DFT results

Formula  Space group  System  Theory  Remark  Result
YNiCuGa2  No. 119  -  r²SCAN  -  mean Bader charge (Y) 1.75 e; mean Bader charge (Ni) -0.58 e; mean Bader charge (Cu) -0.45 e; mean Bader charge (Ga) -0.36 e
Hf2Pd3Ag  No. 99  +0.5% strain applied along the [001] axis  PBEsol  -  lowest optical phonon at the zone centre (negative if imaginary) 79.23 cm⁻¹
Ga5As3Se3  No. 25  V_As center, Wyckoff site 2g, x = 0, y = 0.17, z = 0.76, growth conditions minimizing the defect's E_form  r2SCAN+rVV10 with HSE06 band edges  further charges may be stable  formation energy with Fermi level at valence band top (charge +1) 2.62 eV; formation energy with Fermi level at valence band top (charge 0) 3.14 eV; formation energy with Fermi level at valence band top (charge -1) 3.58 eV; formation energy with Fermi level at valence band top (charge -2) 4.82 eV; formation energy with Fermi level at valence band top (charge -3) 6.20 eV
V2Te  No. 129  Se_Te center, site fraction 1/8  r2SCAN+D3(BJ)  -  substitution energy -0.9 eV
Ac5U2S12  No. 12  -  r2SCAN+rVV10  -  mean Bader basin volume (Ac) 25.4 Å³; mean Bader basin volume (U) 18.5 Å³; mean Bader basin volume (S) 33.1 Å³
TiAl3/CdTe (110) metal-semiconductor junction  -  -  r²SCAN  -  interface energy 0.72 J/m²
SrRhSn  P4/nmm  neutral Rh vacancy, 24-atom cell  PBEsol  -  density of states within about 0.4 eV of the Fermi level 0.708 states/eV per atom
YCu2Ga  P63/mmc  -  r²SCAN  -  electrons per atom (filled shells, Ga 4p) 2.8; band centre from the Fermi level (filled shells, Ga 4p) -2.73 eV